Simulation summary

Formula & Symmetry & Theory & Result \\
\hline
KRhO2 & R3m & revTPSS & cell volume (hexagonal axes) 154.2 Å³; number of atoms in the cell 12 \\
WSiGe & Cmmm & PET-OMat-S (machine-learned potential) & cell volume (12 atoms) 174.3 Å³ \\
lanthanum niobium nitride LaNb2N4 & Cmcm, No. 63 & r²SCAN & cell volume (28 atoms) 349.7 Å³; volume per atom 12.49 Å³ \\
intermetallic Fe5Ni3 & Cmmm, No. 65 & SevenNet-l3i5 (machine-learned potential) & cell volume (16 atoms) 181.8 Å³ \\
lanthanum ruthenium arsenide LaRuAs2 & I4/mmm, No. 139 & r²SCAN & cell volume 345.0 Å³; number of formula units Z 4 \\
Cd7S5Se2 & R3m, No. 160 & Stillinger-Weber (force field) & cell volume (hexagonal axes) 1076 Å³; number of atoms in the cell 42 \\
TaTiSi4 & Cm & PET-MAD-S 1.6 (machine-learned potential) & cell volume 191.3 Å³; number of formula units Z 2 \\
Mg3SiO5 & P4/nmm, No. 129 & rigid-ion Morse (force field) & cell volume (Z = 2) 192.7 Å³ \\
intermetallic HfPd4Au4 & I4/mmm, No. 139 & GGA-PBEsol & cell volume (18 atoms) 291.5 Å³ \\
Hf2NbMo3N6 & P-62m & GGA-PBEsol & cell volume 126.7 Å³; number of atoms in the cell 12; volume per atom 10.56 Å³ \\
1T-niobium(IV) telluride & - & r2SCAN+D4 & cell volume 82.77 Å³; number of formula units Z 1 \\
ZrTiPdIn & P4mm & PET-MAD-S 1.6 (machine-learned potential) & cell volume (4 atoms) 74.31 Å³ \\
barium copper iron oxide Ba3CuFe2O9 & P-3m1, No. 164 & r2SCAN+U & cell volume (Z = 1) 185.5 Å³ \\
Tl2Se3 & P61 & r²SCAN & cell volume (30 atoms) 944.4 Å³ \\
CaAl3 & Fm-3m & r²SCAN & cell volume (16 atoms) 320.9 Å³ \\
hafnium zirconium oxide Hf3ZrO8 & P1, No. 1 & r²SCAN & cell volume 139.2 Å³; number of formula units Z 1 \\
Na4NH2(NH2) & Cm, No. 8 & r²SCAN & cell volume (Z = 2) 266.0 Å³; volume per atom 13.30 Å³ \\
titanium iron platinum nitride Ti2FePtN & Cmmm, No. 65 & r²SCAN & cell volume (Z = 2) 128.3 Å³; volume per atom 12.83 Å³ \\
LiB6C & Amm2, No. 38 & r²SCAN & cell volume 243.2 Å³; number of atoms in the cell 32; volume per atom 7.600 Å³ \\
rock salt vanadium monocarbide & - & PET-MAD-S 1.6 (machine-learned potential) & cell volume 71.19 Å³; number of atoms in the cell 8 \\
intermetallic Rh6NiPt & Cmmm, No. 65 & r²SCAN & cell volume (Z = 2) 218.1 Å³ \\
Ti2MoSbTe6 & P-3m1 & r2SCAN+D4 & cell volume 557.0 Å³; number of formula units Z 2 \\
copper rhodium phosphide CuRhP & P-62m, No. 189 & GGA-PBE & cell volume 116.5 Å³; number of formula units Z 3 \\
intermetallic Mg4LaZn3 & P4/mmm, No. 123 & PET-MAD-S 1.6 (machine-learned potential) & cell volume 177.0 Å³; number of atoms in the cell 8 \\
monoclinic zinc diarsenide & - & r2SCAN+rVV10 & cell volume 550.6 Å³; number of formula units Z 8 \\
Ba8AgSn2 & C2/m & r²SCAN & cell volume (Z = 2) 1021 Å³ \\
zirconium tungsten carbide ZrWC2 & P-6m2, No. 187 & SevenNet-0 (machine-learned potential) & cell volume 47.58 Å³; number of atoms in the cell 4 \\
Sn2Ge5C & R3m, No. 160 & GGA-PBEsol & cell volume (hexagonal axes) 537.0 Å³; number of formula units Z 3 \\
tantalum cobalt aluminum arsenide Ta2Co2AlAs & I-42d, No. 122 & GGA-PBEsol & cell volume (Z = 4) 364.4 Å³ \\
IrB (iridium monoboride) & Pnma, No. 62 & r²SCAN & cell volume 87.68 Å³; number of formula units Z 4; volume per atom 10.96 Å³ \\
CdAl2O4 & R-3 & r2SCAN0 & cell volume (hexagonal axes, Z = 18) 1657 Å³; volume per atom 13.15 Å³ \\
tin silicide SnSi3 & P3m1, No. 156 & r²SCAN & cell volume 93.82 Å³; number of formula units Z 1 \\